Formula & Symmetry & Theory & Result \\
\hline
SnRhMn & P6_3/mmc, no. 194 & DFT-r2SCAN & volume of the conventional unit cell 99.66 Å³; number of formula units Z 2 \\
Re3Ir4 & P63/m & DFT-r2SCAN & volume of the conventional unit cell 200.2 Å³; number of formula units Z 2 \\
Au3MoP2 & Pm, no. 6 & r2SCAN+rVV10 & volume of the conventional unit cell (72 atoms) 1163 Å³ \\
MgTiSeCl3 & P3m1 & r2SCAN+U+rVV10 & volume of the conventional unit cell 271.8 Å³; number of atoms in the cell 12; volume per atom 22.65 Å³ \\
HgCsCl3 & P3_2, no. 145 & r2SCAN+rVV10 & volume of the conventional unit cell 1388 Å³; number of atoms in the cell 45 \\
4Hb-TaS2 & P63/mmc & HSE06+D3(BJ) & volume of the conventional unit cell 213.9 Å³; number of formula units Z 4 \\
chalcopyrite CdGeP2 & - & SCAN & volume of the conventional unit cell 357.0 Å³; number of formula units Z 4 \\
NbW & Cmmm, no. 65 & WC & volume of the conventional unit cell 66.01 Å³; number of atoms in the cell 4 \\